At the r2SCAN level, Ac4RhIr2 intermetallic in C2/m shows a states at the Fermi level per eV per atom of its element (Ac 6d) of 0.51, a states at the Fermi level per eV per atom of its element (Ac 5f) of 0.084, a states at the Fermi level per eV per atom of its element (Rh 4d) of 0.19 and a states at the Fermi level per eV per atom of its element (Ir 5d) of 0.13.

According to PET-OMat-S (machine-learned potential), Ba2LaRuO6 in R-3 (-1% uniaxial strain along [11-20]) (remark: not the ground state) has a lowest optical phonon at the zone centre (negative if imaginary) of 42.38 cm⁻¹.

According to r2SCAN with HSE06 band edges, the Cu interstitial in triclinic tungsten trioxide in P-1 (in the growth that favours it most) (remark: further charges may be stable) has a formation energy with Fermi level at valence band top (charge +3) of -4.60 eV, a formation energy with Fermi level at valence band top (charge +2) of -3.87 eV and a formation energy with Fermi level at valence band top (charge +1) of -1.79 eV.

According to r2SCAN+rVV10 with HSE06 band edges, rhombohedral BaTiO3(11-20)/β-Li3Sb(110) has a valence offset (film less substrate) of -3.33 eV and a conduction offset (film less substrate) of -0.694 eV.

According to r2SCAN+U, Fe5SnP6O24 in R3 has an electron density of states mass of 22 m_e, an effective density of conduction states at 300 K of 2.6e+21 per cm³, a distance to the next conduction band of its spin of 0.00 eV, a distance to the conduction bottom of the other spin of 1.03 eV, a hole density of states mass of 16 m_e and an effective density of valence states at 300 K of 1.5e+21 per cm³.

At the HSE06 + SOC level, holes in CaMoO4 in I41/amd (remark: The holes are so heavy that they may hop rather than move in bands, which the calculation assumes) shows a Seebeck coefficient at 300 K (doping 1e+18 per cm³) of 778 μV/K, a Seebeck coefficient at 300 K (doping 1e+19 per cm³) of 580 μV/K, a Seebeck coefficient at 300 K (doping 1e+20 per cm³) of 382 μV/K and a Seebeck coefficient at 300 K (doping 1e+21 per cm³) of 192 μV/K.

At the r2SCAN level, Ba2MgIn3Al4 intermetallic in P-4m2 shows a field gradient Vzz (Ba) of 3.93 ×10²¹ V/m², a field gradient's asymmetry (Ba) of 0.76, a quadrupole coupling size (Ba) of 22.4 MHz, a highest NQR line (Ba) of 12.2 MHz, a field gradient Vzz (Mg) of -1.41 ×10²¹ V/m² and a field gradient's asymmetry (Mg) of 0.00.

According to r2SCAN, Hf2WCr3 intermetallic in R-3m has a formation energy of 0.04 eV/atom.

According to r2SCAN+rVV10, Cs2Cu2AuI6 in C2/m has a formation energy of -0.71 eV/atom.

At the r2SCAN level, the thallium magnesium fluoride Tl2MgF4 in I4/mmm shows a nearest neighbours (Mg–F) of 1.98 Å and a nearest neighbours (Tl–F) of 2.83 Å.

According to r2SCAN, Tutton's salt Cs2Mg(SO4)2·6H2O has an energy above hull of 0.0 meV/atom, a cohesive energy of 3.98 eV/atom and a density of 2.70 g/cm³. In experiments on it, the density is 2.676 g/cm³ (293 K).

At the r2SCAN + SOC level, VCoNiAl intermetallic in F-43m shows a spin magnetisation of 0.73 T.

At the r2SCAN+rVV10 level, Sr2ZnAs2 in Ibam shows an electron effective mass of 0.63 m_e.

According to r2SCAN+rVV10, the barium strontium bromide Ba3SrBr8 in I4/mmm has an energy above hull of 30 meV/atom, a cohesive energy of 4.20 eV/atom and a density of 4.33 g/cm³.

At the r2SCAN+rVV10 shifted to the HSE06 gap level, Li3YSc2Te6 in C2/m shows a refractive index at long wavelengths of 2.88, an electronic permittivity of 8.30, a refractive index at 589 nm of 3.60, a birefringence at long wavelengths of 0.202, a birefringence at 589 nm of 0.665 and an onset of direct absorption at 1 per μm of 2.14 eV.

According to r2SCAN, CuBSe2 in C2/m has a vibrational free energy (50 K) of 48 meV/atom, a vibrational free energy (100 K) of 44 meV/atom, a vibrational free energy (200 K) of 26 meV/atom, a vibrational free energy (298 K) of -1 meV/atom, a vibrational free energy (600 K) of -123 meV/atom and a vibrational free energy (1000 K) of -342 meV/atom.

According to r2SCAN, HfLi2Au2Hg in Cm has a volume of 17.9 Å³/atom.

At the RPBE level, the (31-2) surface of Nb3Mo7 in C2/m (remark: on (31−2), nearest to Nb) shows a barrier to splitting gaseous N2 in RPBE of 0.01 eV.

At the r2SCAN level, Ba2AgTaO6 in Fm-3m shows a field gradient Vzz (Ag) of 0.06 ×10²¹ V/m², a field gradient's asymmetry (Ag) of 0.00, a field gradient Vzz (Ba) of -0.01 ×10²¹ V/m², a field gradient's asymmetry (Ba) of 0.00, a quadrupole coupling size (Ba) of 0.057 MHz and a highest NQR line (Ba) of 0.029 MHz.

At the HSE06 level, Nb on Al's site in amorphous HfAl2O5 (mean over sites) (remark: this method failed its lab check; a learned potential made the glass) shows a transition level above valence band (+2/+1) of 3.20 eV, a transition level below conduction band (+2/+1) of 2.53 eV, a transition level above valence band (+1/0) of 4.19 eV, a transition level below conduction band (+1/0) of 1.54 eV, a transition level above valence band (0/-1) of 4.78 eV and a transition level below conduction band (0/-1) of 0.95 eV.

At the r2SCAN+rVV10 and r2SCAN level, GeAsP in P21 shows an electron Frohlich coupling of 0.051, an electron polaron binding of 1.6 meV, an electron polaron mass of 0.27 m_e and a mean longitudinal polar phonon of 30 meV.

At the r2SCAN level, La5Ru intermetallic in C2/m shows an elastic constant (C44) of 8.2 GPa, an elastic constant (C55) of 17.9 GPa, an elastic constant (C66) of 17.2 GPa, an elastic constant (C15) of -2.9 GPa, an elastic constant (C25) of -7.1 GPa and an elastic constant (C35) of 5.4 GPa.

According to r2SCAN+rVV10, the (10-11) face of SrCa2Bi2 intermetallic in P-3m1 (top layer Ca, then Bi) has a tensile surface stress averaged over directions of 0.6 N/m.

According to r2SCAN, Zr3CP in Cmcm has an elastic constant (C44) of 86.1 GPa, an elastic constant (C55) of 124 GPa and an elastic constant (C66) of 137 GPa.

At the HSE06 level, Ta2Au3 in P4/nmm shows a density of states within about 0.2 eV of the Fermi level of 0.489 states/eV per atom.

At the r2SCAN+U level, Li2MnNpO6 in P1 shows a volume of 10.9 Å³/atom.

According to r2SCAN+rVV10 with HSE06 band edges, rhombohedral ZnPdF6(01-12)/rhombohedral CaMgC2O6(10-11) has a valence offset (film less substrate) of -1.97 eV and a conduction offset (film less substrate) of -5.27 eV.

At the r2SCAN+rVV10 level, a (111)-oriented Y4As2TeSe surface in P2/m (top layer Y4As2TeSe, then Y4As2TeSe) shows a tensile surface stress averaged over directions of 1.4 N/m.

At the r2SCAN+rVV10 with HSE06 band edges level, the ZrNCl/BiI3 vdW heterojunction shows an electron barrier from the lower sheet into the upper of 0.115 eV.

According to r2SCAN+rVV10, a neutral Y vacancy in yttrium zinc selenide Y2ZnSe4 in Fd-3m (Y-rich) has a unrelaxed formation energy of 9.10 eV and a change of net moment of 1 μB.

According to r2SCAN + SOC, the cesium rubidium potassium fluoride Cs2RbK3F6 in C2/m has a valence spin splitting of 0.00 meV, a valence spin splitting coefficient α of 0.00 eV Å, a conduction spin splitting of 0.00 meV and a conduction spin splitting coefficient α of 0.00 eV Å.

According to r2SCAN, Y4Pt3Au intermetallic in Pmm2 (remark: metallic, and in good metals electrons carry most of the heat) has a bulk over shear modulus of 3.25, a longitudinal sound speed of 3.75 km/s, a transverse sound speed of 1.75 km/s, a mean sound speed of 1.97 km/s, a Debye temperature of 208 K and a minimum lattice thermal conductivity of 0.51 W/(m K).